First-principles data

* K1 N7 P4 (space group Pnma, No. 62): DFT-r2SCAN electron mass (along c) 0.58 m_e, electron mass (along a) 1.1 m_e, electron mass (along b) 1.2 m_e
* Mn3 O10 Si3 (space group C2/c, No. 15): r2SCAN+U electron mass (along c) 4.5 m_e, electron mass (along b) 25 m_e, electron mass (normal to the bc plane) 43 m_e
* C<sub>11</sub>H<sub>13</sub>NO (space group P2<sub>1</sub>, No. 4): r2SCAN+rVV10 electron mass (along b) 1.1 m_e, electron mass (at 18° from [101]) 2.3 m_e, electron mass (at 11° from [10−1]) 11 m_e
* Ca1 S5 Sn2 (space group P-1, No. 2): r2SCAN+rVV10 electron mass (at 20° from the normal to the ac plane) 0.25 m_e, electron mass (at 13° from [1−1−1]) 0.39 m_e, electron mass (at 15° from [101]) 0.49 m_e
* O6 Pb1 Ru2 (space group P-31m, No. 162): DFT-r2SCAN electron mass (in the ab plane) 2.3 m_e, electron mass (along c) 0.60 m_e
* Fr1 K2 O4 V1 (space group I-42m, No. 121): r2SCAN+U electron mass (in the ab plane) 1.4 m_e, electron mass (along c) 7.2 m_e
* C6H8Br2Cl4N4Pd (space group C2/c): r2SCAN+rVV10 electron mass (along b) 1.1 m_e
* Rb2ZrBr4F2 (space group C2/m): r2SCAN+rVV10 electron mass (at 4° from the normal to the ab plane) 1.5 m_e, electron mass (along b) 1.5 m_e
* ordered CaTe<sub>0.8</sub>S<sub>0.2</sub> (space group Immm, No. 71): r2SCAN+rVV10 electron mass (along b) 0.33 m_e, electron mass (along a) 0.42 m_e, electron mass (along c) 0.58 m_e
* C<sub>14</sub>H<sub>14</sub>Cl<sub>2</sub>Zr (space group C2/c, No. 15): r2SCAN+rVV10 electron mass (at 10° from the normal to the ab plane) 13 m_e, electron mass (along b) 15 m_e, electron mass (at 10° from a) 28 m_e
* C<sub>5</sub>H<sub>4</sub>N<sub>2</sub>O<sub>5</sub>Pb (space group P2<sub>1</sub>/c, No. 14): r2SCAN+rVV10 electron mass (at 9° from c) 1.6 m_e, electron mass (along b) 2.0 m_e, electron mass (at 9° from the normal to the bc plane) 5.2 m_e
* Ce1 O1 S1 (space group P4/nmm, No. 129): DFT-r2SCAN electron mass (in the ab plane) 5.6 m_e, electron mass (along c) 22 m_e
* Cd2 O6 Rb3 Sb1 (space group C2/m, No. 12): DFT-r2SCAN electron mass (at 2° from the normal to the ab plane) 0.40 m_e, electron mass (across that direction) 0.30 m_e
* Mg1 Na4 O6 Te1 (space group C2, No. 5): DFT-r2SCAN electron mass (at 9° from the normal to the bc plane) 0.44 m_e, electron mass (along b) 0.45 m_e, electron mass (at 9° from c) 0.49 m_e
* Cu1 F6 Rb2 Zn1 (space group I4/mmm, No. 139): DFT-r2SCAN electron mass (in the ab plane) 12 m_e
* D-type holmium(III) sulfide: DFT-r2SCAN electron mass (along b) 0.34 m_e, electron mass (at 4° from the normal to the bc plane) 0.83 m_e, electron mass (at 4° from c) 2.5 m_e
* F6 Fr1 Re1 (space group R-3m, No. 166): DFT-r2SCAN electron mass (in the ab plane) 15 m_e, electron mass (along c) 16 m_e
* Cl2 F2 Fe1 Rb2 (space group C2/m, No. 12): r2SCAN+U electron mass (along b) 0.62 m_e, electron mass (at 4° from c) 0.90 m_e, electron mass (at 4° from the normal to the bc plane) 2.2 m_e
* C<sub>11</sub>H<sub>11</sub>NO<sub>4</sub> (space group P-1, No. 2): r2SCAN+rVV10 electron mass (at 15° from the normal to the ab plane) 13 m_e, electron mass (at 6° from a) 19 m_e
* Cl6 Mn1 Na3 (space group P2<sub>1</sub>/c, No. 14): r2SCAN+U electron mass (at 14° from c) 10 m_e, electron mass (at 14° from the normal to the bc plane) 38 m_e, electron mass (along b) 39 m_e
* potassium hexafluoronickelate(III) (K<sub>3</sub>NiF<sub>6</sub>) (space group I4/m, No. 87): r2SCAN+U electron mass (in the ab plane) 11 m_e
* Ba1 Fe4 In1 O7 (space group P2<sub>1</sub>, No. 4): r2SCAN+U electron mass (at 11° from the normal to the ab plane) 0.39 m_e, electron mass (along b) 0.40 m_e, electron mass (at 11° from a) 0.42 m_e
* potassium beryllium phosphate (KBePO<sub>4</sub>) (space group Pna2<sub>1</sub>, No. 33): DFT-r2SCAN electron mass (along b) 0.56 m_e, electron mass (along a) 0.56 m_e, electron mass (along c) 0.57 m_e
* Br1 S1 Y1 (space group Pmmn, No. 59): r2SCAN+rVV10 electron mass (along a) 0.58 m_e, electron mass (along c) 1.1 m_e, electron mass (along b) 1.8 m_e
* C<sub>10</sub>H<sub>8</sub>Br<sub>2</sub>N<sub>2</sub>Zn (space group P-1, No. 2): r2SCAN+rVV10 electron mass (at 20° from c) 3.3 m_e, electron mass (at 12° from b) 4.8 m_e, electron mass (at 13° from the normal to the bc plane) 14 m_e
* Ir1 O6 Sr3 (space group P2<sub>1</sub>/c, No. 14): DFT-r2SCAN electron mass (along b) 0.85 m_e, electron mass (along a) 1.1 m_e, electron mass (normal to the ab plane) 30 m_e
* C<sub>13</sub>H<sub>22</sub>N<sub>2</sub>O (space group P-1, No. 2): r2SCAN+rVV10 electron mass (at 15° from [1−10]) 5.9 m_e, electron mass (at 3° from [101]) 34 m_e, electron mass (at 28° from [11−1]) 36 m_e
* MnH3C7O3 (space group #2): r2SCAN+rVV10 electron mass (at 24° from [1−11]) 6.2 m_e, electron mass (at 6° from [11−1]) 15 m_e
* I1 Li1 Mg1 Se1 (space group R3m, No. 160): r2SCAN+rVV10 electron mass (in the ab plane) 0.25 m_e, electron mass (along c) 0.29 m_e
* Se3 Sn1 Ti1 (space group Pnma, No. 62): r2SCAN+rVV10 electron mass (along b) 0.37 m_e, electron mass (along a) 3.3 m_e, electron mass (along c) 9.2 m_e
* F6 In1 Nb1 (space group R-3, No. 148): DFT-r2SCAN electron mass (in the ab plane) 9.5 m_e, electron mass (along c) 6.7 m_e
* As2 K1 (space group C2/m, No. 12): r2SCAN+rVV10 electron mass (along b) 0.10 m_e, electron mass (at 16° from c) 0.28 m_e, electron mass (at 16° from the normal to the bc plane) 0.71 m_e